Zr$_3$VSe$_6$ (zirconium vanadium selenide) (No. 148)
functional: r2SCAN meta-GGA
C$_{11}$: 124 GPa
C$_{12}$: 30.6 GPa
C$_{13}$: 32.1 GPa
C$_{33}$: 93.8 GPa
C$_{44}$: 47.7 GPa
C$_{14}$: -0.8 GPa

LaVO$_4$ (lanthanum vanadium oxide) (No. 14), F at the O position, at (0.39, 0.22, 0.12) on a 4e lattice site
functional: r2SCAN with HSE06 band edges
remark: further charges may be stable
spectral width of the emission at room temperature (h⁺ capture, initial q = 0): 0.73 eV

C$_2$Br$_2$F$_4$ (No. 14)
functional: r2SCAN + spin-orbit coupling
hole-band spin splitting: 0.00 meV
valence-band spin-splitting coefficient α: 0.00 eV Å
energy separation of the spin-split conduction bands: 0.00 meV
conduction-band spin-splitting constant α: 0.00 eV Å

NiTeS$_2$ (No. 166)
functional: r2SCAN meta-GGA
maximum ρλ over the transport axes: 21.8 ×10⁻¹⁶ Ω m²

Cs2PbF4 (I4/mmm)
functional: r2SCAN meta-GGA
cesium electric field gradient (V$_{zz}$): -5.86 ×10²¹ V/m²
quadrupole asymmetry parameter for cesium: 0.00
magnitude of e²qQ/h at the Cs site: 0.486 MHz
highest nuclear quadrupole resonance frequency of cesium: 0.104 MHz
lead electric field gradient (V$_{zz}$): -5.21 ×10²¹ V/m²
quadrupole asymmetry parameter for lead: 0.00

MnTa$_3$B$_4$ (manganese tantalum boride) (No. 25)
functional: DFT (PBEsol)
formation energy from the elements: -0.72 eV atom⁻¹

amorphous In64Ga36 oxide
functional: r2SCAN+rVV10
remark: a learned potential made the glass
density: 6.415 g cm⁻³
elastic modulus: 118 GPa
average cation CN: 5.28
mean nearest-neighbour bond distance: 2.078 Å
formation energy: -1.87 eV atom⁻¹

SrErF$_5$ (strontium erbium fluoride) (No. 14)
functional: r2SCAN+rVV10
volume per atom: 13.1 Å³ per atom

SrCaGe$_2$ (strontium calcium germanide) (No. 26)
functional: r2SCAN meta-GGA
average Bader charge of Sr: 1.29 e
average Bader charge of Ca: 1.34 e
average Bader charge of Ge: -1.32 e

MnZrF$_6$ (manganese zirconium fluoride) (No. 148)
functional: PET-OMat-S (machine-learned potential)
volume per atom: 17.9 Å³ per atom

C$_{15}$H$_{16}$ClNO$_2$S (No. 2)
functional: HSE06 hybrid DFT
calculated direct band gap: 4.45 eV
calculated SOC-corrected band gap: 4.45 eV

Pb8Zn(BO3)6 (R-3)
functional: r2SCAN meta-GGA
energy above the hull (EAH): 6 meV atom⁻¹
cohesive energy: 5.33 eV atom⁻¹
density: 7.11 g cm⁻³
spin-orbit-corrected formation energy per atom: -1.855 eV atom⁻¹

LaAuS2 (Pbcm)
functional: r2SCAN meta-GGA
electron effective mass m$_n$* (density of states): 1.8 m₀
effective density of states in the conduction band at room temperature: 6.1e+19 per cm³
energy offset of the second conduction band from the first: 0.00 eV
hole effective mass m$_p$*: 1.0 m₀
density-of-states mass m$_d$* for holes: 1.3 m₀
hole effective density of states (Nv) at room temperature: 3.8e+19 per cm³

Na$_2$PbO$_2$ (sodium lead oxide) (No. 60)
functional: r2SCAN meta-GGA
remark: without LO-TO splitting
highest Γ-point phonon frequency: 536 cm-1

RbPb2Cl5 (P21/c)
functional: DFT (PBEsol)
volume per atom: 27.6 Å³ per atom

Na2CaWF8 (Pmmm)
functional: r2SCAN+U
energy above the hull (EAH): 32 meV atom⁻¹
density: 4.68 g cm⁻³

TaVSi2P2 (P4mm)
functional: PET-OMat-S (machine-learned potential)
shear modulus (VRH average): 117.8 GPa
Hill-averaged Young's modulus: 287.4 GPa
elastic constant C$_{11}$: 317.5 GPa
elastic constant C$_{12}$: 112.8 GPa
elastic constant C$_{13}$: 81.62 GPa
elastic constant C$_{33}$: 354.6 GPa

Ni$_x$Pd$_{1-x}$Ge (x = 0.75) (No. 62), random-alloy phase
functional: r2SCAN meta-GGA
formation energy from the elements: -0.28 eV atom⁻¹

amorphous 55Al$_2$O$_3$·45TiO$_2$
functional: r2SCAN+rVV10
remark: a learned potential made the glass; this method failed its lab check; its conductivities tend to be low
Allen–Feldman thermal conductivity κ$_{AF}$ at room temperature: 1.41 W/m·K
thermal diffusivity κ/(ρc) at room temperature: 0.551 mm²/s

sillenite-type Bi$_{12}$TiO$_{20}$, structure from r2SCAN relaxation
functional: LC-ωPBE
calculated energy gap: 8.28 eV
measured: band gap = 3.1 eV (sillenite, single crystal)

V2Ru3Ga (P4/mmm)
functional: r2SCAN meta-GGA
avg. Im ε$_{inter}$ for λ from 800 to 2500 nm: 26

Ta$_3$C$_2$ (tantalum carbide) (No. 166)
functional: r2SCAN meta-GGA
ε″ (interband, 0.5 eV): 51
ε″ (interband, 0.75 eV): 38
ε″ (interband, 1 eV): 28
ε″ (interband, 1.25 eV): 21
ε″ (interband, 1.5 eV): 21
ε″ (interband, 2 eV): 23

AgScS$_2$ (silver scandium sulfide) (No. 164), Sr at the Ag position, optimal growth conditions for forming the defect
functional: r2SCAN with HSE06 band edges
remark: further charges may be stable
charge-state +1 formation energy (E$_F$ at the VB maximum): 0.07 eV
charge-state 0 formation energy (E$_F$ at the VB maximum): 2.00 eV

BaSr3In4P4 (I4mm)
functional: DFT-LDA
calculated energy gap: 0.00 eV